{"compound": "NiAs-type BeTe", "space_group": "P63/mmc", "method": "WC", "volume of the conventional unit cell [Å³]": 75.68, "number of atoms in the cell": 4, "volume per atom [Å³]": 18.92}
{"compound": "monoclinic CoRhAs2", "space_group": "P2_1/m, #11", "method": "r²SCAN", "volume of the conventional unit cell (8 atoms) [Å³]": 115.8, "volume per atom [Å³]": 14.48}
{"compound": "4H diamond (carbon)", "method": "LDA", "volume of the conventional unit cell [Å³]": 44.12, "number of atoms in the cell": 8}
{"compound": "InB3As4", "space_group": "P-43m", "method": "r²SCAN", "volume of the conventional unit cell [Å³]": 137.2, "number of formula units Z": 1}
{"compound": "rhombohedral MgAg3Ga3", "space_group": "R-3, #148", "method": "PBEsol", "volume of the conventional unit cell (hexagonal axes, 42 atoms) [Å³]": 789.0}
{"compound": "tetragonal CaRu2Sb2", "space_group": "I4/mmm, #139", "method": "PET-OMat-S (machine-learned potential)", "volume of the conventional unit cell (10 atoms) [Å³]": 222.2, "volume per atom [Å³]": 22.21}
{"compound": "monoclinic BaMgPtO3", "space_group": "C2/m, #12", "method": "vdW-DF2", "volume of the conventional unit cell (24 atoms) [Å³]": 389.3}
{"compound": "monoclinic Pd3Cu2In2", "space_group": "C2/m, #12", "method": "r²SCAN", "volume of the conventional unit cell [Å³]": 216.3, "number of atoms in the cell": 14}
{"compound": "tetragonal LaAgOSe", "space_group": "P4/nmm, #129", "method": "r2SCAN+D3(BJ)-ATM", "volume of the conventional unit cell (8 atoms) [Å³]": 158.4}
{"compound": "Ga2AlP3", "space_group": "C222", "method": "PBEsol", "volume of the conventional unit cell (Z = 4) [Å³]": 485.2, "volume per atom [Å³]": 20.22}
{"compound": "trigonal CoAgCuPd", "space_group": "P3m1, #156", "method": "EAM (force field)", "volume of the conventional unit cell (12 atoms) [Å³]": 187.4}
{"compound": "rhombohedral Mg2V4B9", "space_group": "R-3m, #166", "method": "r²SCAN", "volume of the conventional unit cell (hexagonal axes) [Å³]": 828.9, "number of formula units Z": 6}
{"compound": "Ti3MoN2", "space_group": "Imm2", "method": "r²SCAN", "volume of the conventional unit cell [Å³]": 149.7, "number of atoms in the cell": 12, "volume per atom [Å³]": 12.47}
{"compound": "monoclinic SrMgHgP2", "space_group": "P2_1/m, #11", "method": "r²SCAN", "volume of the conventional unit cell [Å³]": 236.5, "number of atoms in the cell": 10}
{"compound": "wurtzite beryllium sulphide", "space_group": "P6_3mc, #186", "method": "LDA", "volume of the conventional unit cell (Z = 2) [Å³]": 55.56}
{"compound": "orthorhombic Sc7InN8", "space_group": "Cmmm, #65", "method": "PBEsol", "volume of the conventional unit cell [Å³]": 362.2, "number of formula units Z": 2}
{"compound": "tetragonal BaSrZrTaO6", "space_group": "P4/nmm, #129", "method": "PBEsol", "volume of the conventional unit cell (Z = 2) [Å³]": 275.5}
{"compound": "tetragonal trimanganese tetraoxide", "space_group": "I4_1/amd, #141", "method": "PBE+D3", "remark": "D3 may have made this false", "volume of the conventional unit cell [Å³]": 309.4, "number of atoms in the cell": 28}
{"compound": "Ca3Pt2In3", "space_group": "P-62m", "method": "r²SCAN", "volume of the conventional unit cell [Å³]": 194.9, "number of formula units Z": 1}
{"compound": "hexagonal Ti5In3Ga", "space_group": "P6_3/mcm, #193", "method": "PBE", "volume of the conventional unit cell [Å³]": 335.3, "number of formula units Z": 2}
{"compound": "cubic Tl3NbSe4", "space_group": "I-43m, #217", "method": "r2SCAN+rVV10", "volume of the conventional unit cell [Å³]": 485.3, "number of atoms in the cell": 16}
{"compound": "monoclinic Li3Ba2NbN4", "space_group": "C2/c, #15", "method": "PET-OMAD-S (machine-learned potential)", "volume of the conventional unit cell (Z = 4) [Å³]": 602.2}
{"compound": "rhombohedral hexabromodisilane", "space_group": "R-3, #148", "method": "rev-vdW-DF2", "remark": "doubtful: two programs disagree under rev-vdW-DF2", "volume of the conventional unit cell (hexagonal axes) [Å³]": 790.3, "number of formula units Z": 6}
{"compound": "cubic ferrous sulfide", "space_group": "F-43m, #216", "method": "PBE", "volume of the conventional unit cell (8 atoms) [Å³]": 121.5}
{"compound": "monoclinic InGa3Al2P6", "space_group": "Cm, #8", "method": "HISS+SOC", "volume of the conventional unit cell [Å³]": 502.1, "number of formula units Z": 2}
{"compound": "monoclinic CdAl3SiN5", "space_group": "P2_1, #4", "method": "HSE06", "volume of the conventional unit cell (40 atoms) [Å³]": 438.0}
{"compound": "triclinic Cu4Bi2O", "space_group": "P-1, #2", "method": "r2SCAN+rVV10", "volume of the conventional unit cell [Å³]": 1210, "number of atoms in the cell": 70}
{"compound": "cubic niobium monoselenide", "space_group": "Pm-3m, #221", "method": "r²SCAN", "volume of the conventional unit cell (Z = 3) [Å³]": 127.8, "volume per atom [Å³]": 21.29}
{"compound": "orthorhombic MnFe2Ge3", "space_group": "Cmmm, #65", "method": "PBEsol", "volume of the conventional unit cell [Å³]": 168.2, "number of atoms in the cell": 12, "volume per atom [Å³]": 14.02}
{"compound": "hexagonal GaB3N2As2", "space_group": "P-6m2, #187", "method": "rev-vdW-DF2", "volume of the conventional unit cell [Å³]": 137.3, "number of atoms in the cell": 8}
{"compound": "orthorhombic In3AlP2Sb2", "space_group": "Pmm2, #25", "method": "optPBE-vdW", "volume of the conventional unit cell [Å³]": 239.2, "number of atoms in the cell": 8, "volume per atom [Å³]": 29.90}
{"compound": "tetragonal Hf3VN4", "space_group": "P4/mmm, #123", "method": "PBEsol", "volume of the conventional unit cell [Å³]": 86.68, "number of formula units Z": 1, "volume per atom [Å³]": 10.84}